DFT results

* LiCu2P2 (space group I4/mmm): r2SCAN meta-GGA (remark: metallic, and in good metals electrons carry most of the heat) electronic thermal conductivity by Wiedemann Franz at 300 K 73 W/(m K), bulk over shear modulus 2.45, longitudinal sound speed 5.78 km/s, transverse sound speed 2.97 km/s, mean sound speed 3.33 km/s, Debye temperature 410 K, minimum lattice thermal conductivity 1.1 W/(m K)